Compound; Space group; experiment; Functional; Result
HoInTe2; R-3m; -; r²SCAN+rVV10; "elastic shear modulus 23 GPa; modulus of elasticity 56 GPa"
AgTe2S4; No. 12; -; r²SCAN+rVV10; "elastic shear modulus 9.8 GPa; modulus of elasticity 26.9 GPa; ν 0.37; crystal density 4.48 g cm⁻³; B 32.1 GPa; A^U 5.4"
Sr2TeSe; No. 166; -; r²SCAN+rVV10; "elastic shear modulus 26.7 GPa; modulus of elasticity 65.8 GPa; ν 0.23; crystal density 4.72 g cm⁻³; B 41.2 GPa; A^U 0.79"
IrPd2Zn5; I4/mmm; -; r²SCAN; "elastic shear modulus 59.8 GPa; modulus of elasticity 160 GPa; ν 0.34; crystal density 11 g cm⁻³; B 163 GPa; A^U 0.90"
PdHf8Ge4Te8; No. 156; -; r²SCAN; "elastic shear modulus 19 GPa; modulus of elasticity 50 GPa"
Ba4AlSbO8; Cmmm; -; r²SCAN; "elastic shear modulus 51.3 GPa; modulus of elasticity 132 GPa; ν 0.29; crystal density 6.38 g cm⁻³; B 104 GPa; A^U 0.44"
As4Se3S3; No. 11; -; r²SCAN+rVV10; "elastic shear modulus 11 GPa; modulus of elasticity 29 GPa"
NaBe4SbO7; P63mc; density 4.316 g/cm³ (swedenborgite, calculated from lattice constants, X-ray cell); r²SCAN; "elastic shear modulus 127 GPa; modulus of elasticity 313 GPa; ν 0.24; crystal density 4.29 g cm⁻³; B 199 GPa; A^U 0.04"
SrRhGa3; No. 107; -; r²SCAN; "elastic shear modulus 29.2 GPa; modulus of elasticity 77.3 GPa; ν 0.32; crystal density 6.58 g cm⁻³; B 71.9 GPa; A^U 0.40"
Ca3YAg4; No. 123; -; r²SCAN; "elastic shear modulus 17.6 GPa; modulus of elasticity 46.6 GPa; ν 0.33; crystal density 5.37 g cm⁻³; B 45.3 GPa; A^U 0.18"
Ti4IrS8; No. 12; -; r²SCAN; "elastic shear modulus 55.4 GPa; modulus of elasticity 137 GPa; ν 0.23; crystal density 4.64 g cm⁻³; B 85.1 GPa; A^U 0.12"
Ti4NbAl; P3m1; -; r²SCAN; "elastic shear modulus 59.9 GPa; modulus of elasticity 154 GPa"
YCo2Ge2; I4/mmm; -; r²SCAN; "elastic shear modulus 74 GPa; modulus of elasticity 184 GPa"
C4H8N2O6U; C2/c; -; r²SCAN+rVV10; "elastic shear modulus 10.9 GPa; modulus of elasticity 27.9 GPa; ν 0.29; crystal density 3.41 g cm⁻³; B 16.3 GPa; A^U 4.6"
Ti2Pt3Zn; No. 12; -; r²SCAN; "elastic shear modulus 88.4 GPa; modulus of elasticity 233 GPa; ν 0.32; crystal density 13.8 g cm⁻³; B 210 GPa; A^U 0.88"
Ti4NiBi2; No. 140; -; r²SCAN; elastic shear modulus 53 GPa
PtSeS; No. 12; -; r²SCAN+rVV10; "elastic shear modulus 23.7 GPa; modulus of elasticity 60.5 GPa; ν 0.27; crystal density 7.93 g cm⁻³; B 31.3 GPa; A^U 6.3"
In2Te2Se; No. 9; -; r²SCAN+rVV10; "elastic shear modulus 12.6 GPa; modulus of elasticity 32.1 GPa; ν 0.27; crystal density 5.51 g cm⁻³; B 23.4 GPa; A^U 1.8"
C9H5BrO2; No. 4; -; r²SCAN+rVV10; "elastic shear modulus 6.5 GPa; modulus of elasticity 17.0 GPa; ν 0.30; crystal density 2.05 g cm⁻³; B 13.5 GPa; A^U 2.7"
SrMgSb2; No. 62; -; r²SCAN+rVV10; "elastic shear modulus 27.9 GPa; modulus of elasticity 67.3 GPa; ν 0.20; crystal density 4.95 g cm⁻³; B 37.3 GPa; A^U 0.14"
BiCu3O2(SeO3)2Br; No. 59; -; r²SCAN+rVV10; "elastic shear modulus 27.7 GPa; modulus of elasticity 73.4 GPa; ν 0.32; crystal density 5.77 g cm⁻³; B 67.4 GPa; A^U 0.24"
YBiNi2O6; R3; -; r²SCAN+U; "elastic shear modulus 66.8 GPa; modulus of elasticity 174 GPa; ν 0.31; crystal density 7.10 g cm⁻³; B 146 GPa; A^U 0.20"
stannite Cu2CdSnS4; I-42m; -; r²SCAN+rVV10; "elastic shear modulus 25 GPa; modulus of elasticity 67 GPa"
Ba6RhIr; No. 12; -; r²SCAN+rVV10; "elastic shear modulus 8.5 GPa; modulus of elasticity 21.1 GPa; ν 0.24; crystal density 4.96 g cm⁻³; B 12.2 GPa; A^U 0.99"
Cs6RbSiAs7S15; No. 1; -; r²SCAN; "elastic shear modulus 5 GPa; modulus of elasticity 13 GPa"
Mn4Fe2Ga3; No. 139; -; r²SCAN; "elastic shear modulus 37 GPa; modulus of elasticity 98 GPa"
filled skutterudite ThPt4Ge12; -; -; r²SCAN; "elastic shear modulus 32.8 GPa; modulus of elasticity 90.4 GPa; ν 0.38; crystal density 9.74 g cm⁻³; B 125 GPa; A^U 0.60"
Ti6AlGe; No. 187; -; r²SCAN; "elastic shear modulus 39 GPa; modulus of elasticity 105 GPa"
HfTa5Nb6; Immm; -; r²SCAN; "elastic shear modulus 43.5 GPa; modulus of elasticity 120 GPa; ν 0.39; crystal density 12.4 g cm⁻³; B 176 GPa; A^U 0.09"
Fe2Pd5; No. 15; -; r²SCAN; "elastic shear modulus 50.5 GPa; modulus of elasticity 138 GPa; ν 0.37; crystal density 10.6 g cm⁻³; B 174 GPa; A^U 0.71"
Cs2Zn2ZrSe4S; No. 12; -; r²SCAN; "elastic shear modulus 17 GPa; modulus of elasticity 42 GPa"
La2Y3Rh2; C2/m; -; r²SCAN; "elastic shear modulus 22.4 GPa; modulus of elasticity 57.5 GPa; ν 0.28; crystal density 6.30 g cm⁻³; B 44.0 GPa; A^U 0.18"